Simulation summary

* Zr5Cd3 (P4/mmm): DFT (r2SCAN) states at the Fermi level per eV per atom of its element (Zr 4d) 1.06, states at the Fermi level per eV per atom of its element (Cd 4d) 0.011
* YFe₂GeC (No. 63): DFT (r2SCAN) elastic constant (C11) 212 GPa, elastic constant (C12) 91.4 GPa, elastic constant (C13) 106 GPa, elastic constant (C22) 245 GPa, elastic constant (C23) 58.2 GPa, elastic constant (C33) 255 GPa
* Sc₃Hf₄Zr₂ (No. 2): DFT (r2SCAN) formation energy 0.03 eV/atom
* Mg3RhIn3 (P63/mmc): DFT (r2SCAN) field gradient Vzz (In) -4.53 ×10²¹ V/m², field gradient's asymmetry (In) 0.81, quadrupole coupling size (In) 84.6 MHz, highest NQR line (In) 13.3 MHz